According to DFT-r2SCAN, the yttrium cobalt arsenide YCo4As2 in P4_2/mnm, no. 136 has a mean Bader charge (Y) of 1.71 e, a mean Bader charge (Co) of 0.06 e and a mean Bader charge (As) of -0.97 e.

According to DFT-r2SCAN, the Ca-Mg-Au-Al compound Ca2MgAu4Al3 in P-4m2, no. 115 has a states at the Fermi level of 0.49 per eV per atom.

According to DFT-r2SCAN, the Y-Ir-Ag compound Y5Ir2Ag2 in Cmce, no. 64 has a width of hyperbolic range of 0.00 eV and a mean interband ε2 from 800 to 2500 nm of 36.

According to r2SCAN+rVV10, AlGeTe3 in R-3, no. 148 has a density of 5.43 g/cm³, an energy above competing phases of -6 meV/atom and a cohesive energy of 3.36 eV/atom.